Computed values

compound, symmetry, method, states at the Fermi level [per eV per atom]
SrCuMnSe3, "P21/m, #11", r²SCAN, 0.47
Na2FePdO4, "P2/m, #10", r2SCAN+U, 0.038
MnPt3Ga2, "C2/m, #12", r²SCAN, 0.21
Hf2TiIn, I4/mmm, r²SCAN, 0.66
CoBiAs, "P21/c, #14", r²SCAN, 0.10
Y2Bi, "P4/nmm, #129", r2SCAN+rVV10, 0.61
TiPd4Cu5, "P-1, #2", r²SCAN, 0.41
Tb2Ni5C3, P4/mbm, r²SCAN, 0.28
Zr2Co, "Pnma, #62", r²SCAN, 0.77
Ti2VAl, "Fm-3m, #225", r²SCAN, 0.54
TaNb2Ru, F-43m, r²SCAN, 0.59
Hf2TiPtN, "P4/mmm, #123", r²SCAN, 0.42